DFT results

r2SCAN+rVV10 gives molybdenum mononitride (10-10) deposited on silicon (110) (remark: this method failed a lab check: work of separation) a W_sep of 3.11 J/m^2.

r2SCAN+U gives Ag3NpF8 in I4/mmm an Im ε_inter at ħω = 0.5 eV of 5.5, an Im ε_inter at ħω = 0.75 eV of 1.6, an Im ε_inter at ħω = 1 eV of 0.05, an Im ε_inter at ħω = 1.25 eV of 0.22, an Im ε_inter at ħω = 1.5 eV of 0.07 and an Im ε_inter at ħω = 2 eV of 0.07.

r2SCAN+rVV10 gives Cs2Rb3InBr6 in C2/m a m_e* of 0.78 mₑ.

r2SCAN+U predicts that AlMo31O48 in R3 has a G of 62 GPa and an E of 168 GPa.